Simulation summary

[r2SCAN meta-GGA] trigonal AgBa3Sb2O9 (P-3m1): elastic constant (C11) = 221 GPa, elastic constant (C12) = 87.3 GPa, elastic constant (C13) = 83.4 GPa, elastic constant (C33) = 231 GPa, elastic constant (C44) = 34.6 GPa, elastic constant (C14) = -12.9 GPa